DFT results

[DFT-r2SCAN] cubic Mg2RhAu (Fm-3m): states at Fermi level with spin-orbit coupling = 0.54 per eV per atom
[r²SCAN+rVV10 with HSE06 band edges] monoclinic Rb3Ac2BiS6 (C2/m), Ba(Rb), 4g site at (0, 0.33, 0) (remark: further charges may be stable): transition level above valence band (+1/-1) = 3.00 eV, transition level below conduction band (+1/-1) = 0.76 eV
[DFT-r2SCAN] rhombohedral Sr3CdPtO6 (R-3c): field gradient Vzz (O) = 10.5 ×10²¹ V/m², field gradient's asymmetry (O) = 0.47, quadrupole coupling size (O) = 6.51 MHz, highest NQR line (O) = 1.88 MHz
[r²SCAN+rVV10] triclinic AsTe (P-1) (remark: without LO-TO splitting): highest zone-center phonon = 242 cm⁻¹
[r²SCAN and r²SCAN+rVV10] tetragonal BaAg2SiSe4 (I-42m) (remark: has imaginary modes): static dielectric constant = 10.6
[DFT-r2SCAN] tetragonal Sn4BiTe5 (I4/m), (1 1 0) surface plane, 7.0 Å thick film: mean distance to the nearest neighbour = 2.970 Å, distance between the film's outermost nuclei = 5.472 Å, shortest distance between two atoms = 2.951 Å
[DFT-r2SCAN] cubic NiPdCuZn (F-43m): formation energy = -0.22 eV per atom
[DFT-r2SCAN] orthorhombic Tb5Ru2Te2 (Cmcm) (remark: 4f moments left out): magnetic moment = 0.00 μB per atom
[HSE06 + SOC] half-Heusler MgCuSb: undoped Seebeck coefficient with scattering by density of states (300 K) = -1 μV/K, undoped Seebeck coefficient with scattering by density of states (600 K) = -2 μV/K, undoped Seebeck coefficient with scattering by density of states (900 K) = -2 μV/K
[DFT-r2SCAN] orthorhombic Ca2PdF6 (Cmce), absolute temperature 300 K: frequency below which heat is carried (50%) = 62 cm-1, frequency below which heat is carried (90%) = 205 cm-1
[r²SCAN+rVV10] monoclinic C6H5Cl2NO (P21/c): electron density of states mass = 3.6 m_e, effective density of conduction states at 300 K = 1.7e+20 per cm³, distance to the next conduction band = 0.00 eV, hole density of states mass = 24 m_e, effective density of valence states at 300 K = 3e+21 per cm³, distance to the next valence band = 0.00 eV
[DFT-r2SCAN] orthorhombic HfZnSi (Pnma): mean Bader charge (Hf) = 1.40 e, mean Bader charge (Zn) = -0.25 e, mean Bader charge (Si) = -1.15 e